Computed values

crystal & space group & case & method & result \\
\hline
rhombohedral InGaN2 & R-3m, #166 & pressure: 1.5 GPa & PBEsol & lowest optical phonon at the zone centre (negative if imaginary) 129.3 cm⁻¹; mean lattice thermal conductivity at 300 K 6.003 W/(m K); lattice thermal conductivity across the c axis at 300 K 5.529 W/(m K); lattice thermal conductivity along the c axis at 300 K 6.952 W/(m K); mean lattice thermal conductivity at 300 K with a single isotope of each element 6.015 W/(m K) \\
film of Pm-3m Fe4N(110) on F-43m CdTe(110) & - & - & r²SCAN+rVV10 & shortest distance across 2.58 Å; interface dipole -0.333 eV \\